Y3SiS2 [Immm] by r2SCAN meta-GGA => volume 22.6 Å³/atom
MoOF [C2/m] by r²SCAN+U+rVV10 => mean Bader basin volume (Mo) 13.9 Å³, mean Bader basin volume (O) 12.3 Å³, mean Bader basin volume (F) 11.7 Å³
ZnIr2Y4 [R-3m] by r2SCAN meta-GGA => mean Bader basin volume (Y) 16.6 Å³, mean Bader basin volume (Ir) 37.0 Å³, mean Bader basin volume (Zn) 20.9 Å³
ScAlGe [P4/nmm], (100) surface, 15.4 Å film by DFT-LDA => density of states within about 0.2 eV of the Fermi level 0.589 states/eV per atom
GaZn2Rh4Mg [P4/mmm] by r2SCAN meta-GGA => electrons per atom (filled shells, Rh 4d) 8.7, band centre from the Fermi level (filled shells, Rh 4d) -2.05 eV, electrons per atom (filled shells, Zn 3d) 10, band centre from the Fermi level (filled shells, Zn 3d) -6.77 eV, electrons per atom (filled shells, Ga 4s) 1.2, band centre from the Fermi level (filled shells, Ga 4s) -7.07 eV
CdLiNaO2 [C2/m], biaxial ε_∥ = +0.75%, (001) plane by HSE06 hybrid DFT (remark: without LO-TO splitting) => highest zone-center phonon 558 cm-1
C19H12N2O2 [C2221] by r²SCAN+rVV10 => volume 9.5 Å³/atom
Ne [Pm-3n] by SevenNet-l3i5+D3(BJ) (machine-learned potential) => lowest optical phonon at the zone centre (negative if imaginary) -84.03 cm⁻¹